compound & space group & case & method & remark & result \\
\hline
Ga0.9375Al0.0625N/Ga0.25Al0.75N heterostructure (substrate: AlN(0001)) & - & - & HSE06+SOC & this method failed a lab check: barrier for holes & hole barrier from the first layer into the second 0.712 eV \\
ordered MgS0.2Se0.8 & R3m, no. 160 & - & DFT-HSE06 & - & lowest optical phonon at the zone centre (negative if imaginary) 38.12 cm⁻¹ \\
AlGaZnTe2Se2 & P1, no. 1 & - & r²SCAN+rVV10 & - & bulk modulus 41 GPa \\
CaLaRh2In4 & Amm2 & - & DFT-r2SCAN & - & unscreened plasma energy of free electrons 3.81 eV; least unscreened plasma energy over polarisations 3.43 eV; lowest plasmon 12.15 eV; sunlight absorbed by an opaque piece 44 %; daylight through a 10 nm film 29 %; width of hyperbolic range 0.00 eV \\
ZrSc2As & Cmcm, no. 63 & - & DFT-r2SCAN & - & calculated band gap 0.00 eV \\
orthorhombic Ba2SiO4 & Pnma, no. 62 & - & r²SCAN0 & - & electronic permittivity 3.11; lowest optical vibration at Γ 48 cm⁻¹; highest vibration at Γ, with the longitudinal shift 1012 cm⁻¹ \\
Cu3AuO2 & P2, no. 3 & - & MACE-MPA-0 (machine-learned potential) & - & formation energy -0.38 eV/atom \\
In0.75Al0.25As0.75P0.25/In0.5625Ga0.4375As on In0.6875Ga0.3125As(001) & - & - & HSE06+SOC & - & electron barrier from the first layer into the second -0.320 eV; hole barrier from the first layer into the second -0.253 eV; calculated first layer's gap 1.07 eV; calculated second layer's gap 0.499 eV \\
Zr2Pt9Sb & P4/mmm & - & DFT-r2SCAN & - & mean Bader charge (Zr) 1.97 e; mean Bader charge (Pt) -0.54 e; mean Bader charge (Sb) 0.90 e \\
Ba2Sm2Fe4O11 & Cmmm & - & r²SCAN+U & - & nearest neighbours (Fe–O) 1.91 Å; nearest neighbours (Sm–O) 2.53 Å; nearest neighbours (Ba–O) 2.78 Å \\
YSbO4 & P21/c & - & DD-r²SCANH with spin-orbit coupling & - & calculated band gap 4.92 eV \\
Ir2ThSi2 & P4/nmm, no. 129 & (100) facet, outermost layer Ir2ThSi2, subsurface Ir2ThSi2 & DFT-r2SCAN & - & tensile surface stress averaged over directions 2.9 N/m \\
Fe4BaSb12 & Im-3, no. 204 & - & DFT-r2SCAN & - & sizes of spin moments (with spin-orbit coupling, Fe) 1.49 μB \\
ZrSn(BO3)2 & R-3 & - & DFT-r2SCAN & - & energy above hull 81 meV/atom; cohesive energy 6.46 eV/atom; density 4.48 g/cm³; formation energy with spin-orbit coupling -2.614 eV/atom \\
DyFe3B4O12 & P3121, no. 152 & - & r²SCAN+U & - & hole mass (in the ab plane) 4.1 m_e; hole mass (along c) 5.8 m_e \\
AgSr4Ba & P21/m, no. 11 & - & DFT-r2SCAN & - & cohesive energy 2.05 eV/atom; density 3.21 g/cm³ \\